[DFT-r2SCAN] RuMg₂B₆ (space group Pbam): mean Bader basin volume (Mg) = 5.0 Å³, mean Bader basin volume (Ru) = 15.0 Å³, mean Bader basin volume (B) = 9.8 Å³
[DFT-r2SCAN] Er3Rh3Ga8 (space group Immm): mean Bader basin volume (Er) = 15.9 Å³, mean Bader basin volume (Rh) = 19.3 Å³, mean Bader basin volume (Ga) = 17.5 Å³
[DFT-r2SCAN] GaCuNb₆ (space group Pm3̄): mean Bader basin volume (Nb) = 17.0 Å³, mean Bader basin volume (Cu) = 15.9 Å³, mean Bader basin volume (Ga) = 17.6 Å³
[DFT-r2SCAN] Sn₃PtCa₃ (space group C2/m): mean Bader basin volume (Ca) = 15.3 Å³, mean Bader basin volume (Pt) = 31.3 Å³, mean Bader basin volume (Sn) = 36.9 Å³
[DFT-r2SCAN] PdScY₂O (space group P4/mmm): mean Bader basin volume (Y) = 16.6 Å³, mean Bader basin volume (Sc) = 13.4 Å³, mean Bader basin volume (Pd) = 37.5 Å³, mean Bader basin volume (O) = 12.1 Å³
[DFT-r2SCAN] La₁₀Si₁₇ (space group Imm2): mean Bader basin volume (La) = 23.2 Å³, mean Bader basin volume (Si) = 23.4 Å³
[DFT-r2SCAN] GaNi₁₄V (space group P4/mmm): mean Bader basin volume (V) = 9.1 Å³, mean Bader basin volume (Ni) = 10.9 Å³, mean Bader basin volume (Ga) = 10.7 Å³
[DFT-r2SCAN] Hf₄LaN₆ (space group Cmcm): mean Bader basin volume (La) = 17.5 Å³, mean Bader basin volume (Hf) = 10.8 Å³, mean Bader basin volume (N) = 13.5 Å³